trigonal TiZrV2N4 (titanium zirconium vanadium nitride) [P3m1], on the lattice of TiNbV2N4 / PBEsol+DMFT / γ: 12.488 mJ/(mol K²)
orthorhombic WTiSi2 (tungsten titanium silicide) [Imm2] / PBEsol+DMFT / γ: 3.520 mJ/(mol K²)
rhombohedral HgCdSe2 (mercury cadmium selenide) [R3m] / r2SCAN+rVV10 / ΔE_hull: 16 meV/atom / cohesive energy per atom: 2.34 eV/atom / electronic density of states at the Fermi level N(EF): 0.002 per eV per atom / γ_band: 0.016 mJ/(mol K²) / crystal density: 6.81 g/cm³ / formation energy with SOC: -0.480 eV/atom
cubic Ni6Zn2C (nickel zinc carbide) [Fm-3m] / PBEsol+DMFT / γ: 3.357 mJ/(mol K²)
monoclinic RhPt2Bi4 intermetallic [C2/m] / DFT (r2SCAN) / ΔE_hull: 0.0 meV/atom / cohesive energy per atom: 3.96 eV/atom / electronic density of states at the Fermi level N(EF): 0.44 per eV per atom / γ_band: 7.21 mJ/(mol K²) / crystal density: 13.01 g/cm³ / formation energy with SOC: -0.164 eV/atom
BaAuBi3 [Pmn21] / r2SCAN+rVV10 / ΔE_hull: 98 meV/atom / cohesive energy per atom: 3.19 eV/atom / electronic density of states at the Fermi level N(EF): 0.41 per eV per atom / γ_band: 4.85 mJ/(mol K²) / crystal density: 9.88 g/cm³ / formation energy with SOC: -0.451 eV/atom
LiGa(NH2)4 [P21] / r2SCAN+rVV10 / Cv(50 K): 31 J/(mol K) / Cv(100 K): 69 J/(mol K) / Cv(200 K): 130 J/(mol K) / Cv(298 K): 172 J/(mol K) / Cv(600 K): 235 J/(mol K) / Cv(1000 K): 273 J/(mol K)
orthorhombic Sc5Ga2Sn2 intermetallic [Cmce] / DFT (r2SCAN) / ΔE_hull: 38 meV/atom / cohesive energy per atom: 4.27 eV/atom / electronic density of states at the Fermi level N(EF): 0.50 per eV per atom / γ_band: 10.71 mJ/(mol K²) / crystal density: 5.01 g/cm³ / formation energy with SOC: -0.683 eV/atom
orthorhombic GeTeSe [I2_12_12_1] / r2SCAN+rVV10, harmonic, at constant volume / r2SCAN harmonic phonon heat capacity at 298 K: 71.1 J/(mol K)
tetragonal U2Fe3IrP4 (uranium iron iridium phosphide) [P-4m2] / DFT (r2SCAN) / ΔE_hull: 58 meV/atom / cohesive energy per atom: 5.31 eV/atom / electronic density of states at the Fermi level N(EF): 0.55 per eV per atom / γ_band: 12.9 mJ/(mol K²) / crystal density: 11.17 g/cm³ / formation energy with SOC: -0.765 eV/atom
orthorhombic BaNi2P4 / DFT (r2SCAN) / vibrational contribution to the entropy at 50 K: 15.4 J/(mol K) / vibrational contribution to the entropy at 100 K: 53.2 J/(mol K) / vibrational contribution to the entropy at 200 K: 128.1 J/(mol K) / vibrational contribution to the entropy at 298 K: 186.2 J/(mol K) / vibrational contribution to the entropy at 600 K: 299.6 J/(mol K) / vibrational contribution to the entropy at 1000 K: 387.1 J/(mol K)
hexagonal terbium trihydride (TbH3) / DFT (r2SCAN) / ΔE_hull: 0.0 meV/atom / electronic density of states at the Fermi level N(EF): 0.004 per eV per atom / γ_band: 0.036 mJ/(mol K²) / crystal density: 6.94 g/cm³; vs observed: TbH3 (hexagonal, P-3c1): density = 6.81 g/cm³